First-principles data

* tetragonal silver gallium selenide (101)/rhombohedral CuRhO2 (01-12) stack: r2SCAN+rVV10 with HSE06 band edges valence offset (film less substrate) 0.07 eV, conduction offset (film less substrate) -0.83 eV
* monoclinic indium disilicate (110)/trigonal hafnium diselenide (0001) stack: r2SCAN+rVV10 with HSE06 band edges valence offset (film less substrate) -2.26 eV, conduction offset (film less substrate) 1.52 eV
* tetragonal AlInAs2 (001) [zincblende (100)]/cubic indium arsenide (100) stack, lattice match 4: r2SCAN+rVV10 (remark: not checked against measurements) valence offset (film less substrate) -0.19 eV, conduction offset (film less substrate) 0.91 eV
* rhombohedral lithium niobate (11-20)/rhombohedral zinc hexafluorostannate (11-20) stack: r2SCAN+rVV10 with HSE06 band edges valence offset (film less substrate) 1.57 eV, conduction offset (film less substrate) 0.285 eV
* Fm-3m MgS(100) on Fm-3m GeTe(100): r2SCAN+rVV10 with HSE06 band edges valence offset (film less substrate) -1.90 eV, conduction offset (film less substrate) 1.65 eV
* cubic magnesium germanide (111)/hexagonal potassium phosphide (10-10) stack: r2SCAN+rVV10 with HSE06 band edges valence offset (film less substrate) 0.497 eV, conduction offset (film less substrate) 0.0454 eV
* cubic zirconia (111)/cubic magnesium sulfide (100) stack: r2SCAN+rVV10 with HSE06 band edges valence offset (film less substrate) -1.94 eV, conduction offset (film less substrate) -0.775 eV
* hexagonal zinc sulfide (10-10) [4H polytype]/cubic potassium tantalate (100) stack: r2SCAN+rVV10 with HSE06 band edges valence offset (film less substrate) 0.59 eV, conduction offset (film less substrate) 0.60 eV
* cubic copper(I) bromide (100)/cubic zinc sulfide (100) stack, lattice match 2: r2SCAN+rVV10 (remark: not checked against measurements) valence offset (film less substrate) 1.74 eV, conduction offset (film less substrate) -0.10 eV
* I-42d ZnSnP2(110) on F-43m ZnSe(110): r2SCAN+rVV10 with HSE06 band edges valence offset (film less substrate) 0.539 eV, conduction offset (film less substrate) -0.0861 eV
* orthorhombic Cu2CdSiSe4 (110)/hexagonal zinc oxide (10-10) stack: r2SCAN+rVV10 with HSE06 band edges valence offset (film less substrate) 1.45 eV, conduction offset (film less substrate) 0.499 eV
* tetragonal AlInAs2 (001) [zincblende (100)]/orthorhombic barium zinc oxysulfide (010) stack: r2SCAN+rVV10 with HSE06 band edges valence offset (film less substrate) 1.78 eV, conduction offset (film less substrate) -0.20 eV
* tetragonal Ba2ZnN2 (001)/cubic sodium bromide (100) stack: r2SCAN+rVV10 with HSE06 band edges valence offset (film less substrate) 2.57 eV, conduction offset (film less substrate) -1.59 eV
* Fd-3m Si(110) on I-42d CuGaSe2(110): HSE06 hybrid DFT valence offset (film less substrate) 0.24 eV
* cubic cesium hexachloroplatinate (111)/tetragonal tristrontium silicate (101) stack: r2SCAN+rVV10 with HSE06 band edges valence offset (film less substrate) -1.43 eV, conduction offset (film less substrate) -3.89 eV
* Pnnm RuP2(010) on C2/c Ba2ZnO3(010), fit 3: r2SCAN+rVV10 with HSE06 band edges valence offset (film less substrate) -0.315 eV, conduction offset (film less substrate) -3.74 eV
* cubic copper(I) bromide (110)/cubic germanium (110) stack: r2SCAN+rVV10 with dielectric-dependent hybrid r2SCAN band edges (remark: not checked against measurements) valence offset (film less substrate) -1.40 eV, conduction offset (film less substrate) 0.67 eV; vs lab value: the interface of Ge with CuBr: valence band offset = 0.7 eV (Ge's edge is the higher, photoemission), conduction band offset = 1.6 eV (in size, photoemission)
* cubic boron phosphide (110)/cubic gallium nitride (110) stack: r2SCAN+rVV10 with HSE06 band edges valence offset (film less substrate) 2.02 eV, conduction offset (film less substrate) 0.965 eV
* trigonal hafnium diselenide (0001)/orthorhombic silver thiophosphate (010) stack: r2SCAN+rVV10 with HSE06 band edges valence offset (film less substrate) 0.02 eV, conduction offset (film less substrate) -1.28 eV
* cubic cesium hexachlorostannate (111)/rhombohedral Sb2Te2Se (0001) stack: r2SCAN+rVV10 with HSE06 band edges valence offset (film less substrate) -3.15 eV, conduction offset (film less substrate) 0.558 eV
* monoclinic Ba3As14 (010)/rhombohedral barium titanate (11-20) stack: r2SCAN+rVV10 with HSE06 band edges valence offset (film less substrate) 2.03 eV, conduction offset (film less substrate) 0.13 eV
* I4/mmm Ba2ZrS4(001) on P63/mmc InSe(0001): r2SCAN+rVV10 with HSE06 band edges valence offset (film less substrate) 0.58 eV, conduction offset (film less substrate) 0.82 eV
* P-3m1 CaZn2P2(10-11) on Pnma MoO3(100): r2SCAN+rVV10 with HSE06 band edges valence offset (film less substrate) 2.92 eV, conduction offset (film less substrate) 1.21 eV
* cubic boron nitride (110)/hexagonal molybdenum ditelluride (0001) stack: r2SCAN+rVV10 with HSE06 band edges valence offset (film less substrate) -2.78 eV, conduction offset (film less substrate) 1.80 eV
* cubic sodium oxide (111)/hexagonal tungsten diselenide (0001) stack: r2SCAN+rVV10 with HSE06 band edges valence offset (film less substrate) 0.29 eV, conduction offset (film less substrate) 2.47 eV
* orthorhombic InSbS3 (001)/cubic strontium oxide (100) stack: r2SCAN+rVV10 with HSE06 band edges valence offset (film less substrate) -1.05 eV, conduction offset (film less substrate) -3.67 eV
* cubic gallium phosphide (110)/rhombohedral molybdenum disulfide (0001) stack: r2SCAN+rVV10 with HSE06 band edges valence offset (film less substrate) -0.145 eV, conduction offset (film less substrate) 0.657 eV
* P63/mmc MoS2(0001) on F-43m BP(111)B: r2SCAN+rVV10 with HSE06 band edges valence offset (film less substrate) 0.36 eV, conduction offset (film less substrate) -0.14 eV
* tetragonal BST50 (110) [perovskite (100)]/cubic silicon (110) stack, lattice match 3: r2SCAN+rVV10 with HSE06 band edges valence offset (film less substrate) -2.85 eV, conduction offset (film less substrate) -0.656 eV
* hexagonal beryllium oxide (10-10)/cubic potassium hexachloropalladate(IV) (111) stack: r2SCAN+rVV10 with HSE06 band edges valence offset (film less substrate) -0.517 eV, conduction offset (film less substrate) 6.94 eV
* orthorhombic AlGaN2 (010) [wurtzite (10-10)]/trigonal MgAl2C2 (10-11) stack: r2SCAN+rVV10 with HSE06 band edges valence offset (film less substrate) -2.28 eV, conduction offset (film less substrate) -0.420 eV
* Pm-3m KMgF3(100) on I41/amd TiO2(101), fit 2: r2SCAN+rVV10 with HSE06 band edges valence offset (film less substrate) -2.01 eV, conduction offset (film less substrate) 4.20 eV